DFT results

Crystal & Symmetry & System & Functional & Remark & Result \\
\hline
AgMg2GaTe4 & I-42m & interstitial S & the study of a defect in HSE06 (with r²SCAN+rVV10's lattice and size correction) & - & defect's donor level by HSE06, below the conduction-band bottom 1.98 eV; defect's acceptor level by HSE06, above the valence-band top 1.87 eV; defect's deepest level by HSE06, from the nearer band edge 0.34 eV \\
MgZnO2 & P3m1 & Sc on Mg's site & a hydrogen-like model (on r²SCAN's band mass) & a hydrogen-like estimate & defect's donor level by HSE06, below the conduction-band bottom 0.08 eV; defect's deepest level by HSE06, from the nearer band edge 0.08 eV \\
gold(II) sulfate & Pbca, orthorhombic & Pb-for-Au substitution & the study of a defect in HSE06 (with r²SCAN+rVV10's lattice and size correction) & - & defect's donor level by HSE06, below the conduction-band bottom 2.75 eV; defect's acceptor level by HSE06, above the valence-band top 2.35 eV; defect's deepest level by HSE06, from the nearer band edge 0.90 eV \\